r²SCAN gives Ca4MgRu (F-43m, No. 216) a bulk elastic modulus of 31 GPa.
r2SCAN+rVV10 predicts that TlCuScCl6 (C2, No. 5) has a distance between the nearest copper and chlorine atoms of 2.29 Å, a distance between the nearest scandium and chlorine atoms of 2.41 Å and a distance between the nearest thallium and chlorine atoms of 3.11 Å.
r²SCAN predicts that CaWON2 (Pmc21, No. 26) (remark: has imaginary modes) has an ε_inf of 7.26, an optical refractive index of 2.69, a birefringence of 0.686, an electronic zero-frequency reflectivity R(0) of 0.210, an electronic polarizability of 10.4 Å³ per formula unit and a highest longitudinal-optic (LO) polar mode frequency of 1036 cm^-1.
r2SCAN with HSE06 band edges predicts that the point defect Ta_Ti in Ba4Ti3O10 (Fmm2, No. 42) (under growth conditions most conducive to the defect, on the 4a site at (0, 0, 0.49)) (remark: further charges may be stable) has a formation energy (E_F = E_g/2) of -1.49 eV.
r²SCAN gives NiPd2Al3 (P4/mmm, No. 123) a hyperbolic bandwidth of 0.00 eV and a mean imaginary dielectric constant ε₂ due to interband transitions at wavelengths of 800 to 2500 nm of 6.0.
WC predicts that Ba2LaRuO6 (R-3, No. 148) (-1% uniaxial deformation along [11-20]) (remark: not the ground state) has a magnetization M of 0.30 μ_B/atom.
r2SCAN with HSE06 band edges predicts that the point defect Al_Sn in LiNbO3-type zinc metastannate (R3c, No. 161) has a number of unpaired spins in charge state +1 of 0.00, a number of unpaired spins in charge state 0 of 1 and a number of unpaired spins in charge state -1 of 0.00.
r2SCAN+rVV10 predicts that a Ni3Se2 (10-11)/Ar (100) stack has a minimum distance across the interface d_min of 3.31 Å and an interface dipole Δ of 0.28 eV.